formula	symmetry	functional	remark	result
CoIr2Ni13	P4/mmm, No. 123	DFT (PBEsol)	doubtful: the cell is unstable against strain in DFT	C11 175.6 GPa; C12 296.1 GPa; C13 218.1 GPa; C33 336.8 GPa; C44 156.6 GPa
Ba4OP2	Cmce, No. 64	r2SCAN+rVV10 and r2SCAN	-	wavenumber of the most intense infrared band 150 cm⁻¹; integrated intensity of the strongest infrared absorption band 1041 km/mol; total integrated IR intensity 4693 km/mol; maximum polar LO phonon wavenumber 397 cm⁻¹
BaCl5La	C2/c, No. 15	r2SCAN+rVV10	-	Vzz(Ba) 4.69 ×10²¹ V/m²; asymmetry parameter η of the Ba EFG tensor 0.14; magnitude of the Ba quadrupole coupling constant 26.8 MHz; max. NQR freq. (Ba) 13.4 MHz; Vzz(La) 7.95 ×10²¹ V/m²; asymmetry parameter η of the La EFG tensor 0.44
F6Hg2Re	Cmmm, No. 65	r2SCAN+rVV10	-	number of electrons in occupied 5d states per Hg atom 10; barycentre of the filled part of the Hg 5d band referenced to the Fermi energy -5.88 eV; number of electrons in occupied 5d states per Re atom 4.0; barycentre of the filled part of the Re 5d band referenced to the Fermi energy -5.17 eV; number of electrons in occupied 2p states per F atom 5.5; barycentre of the filled part of the F 2p band referenced to the Fermi energy -5.39 eV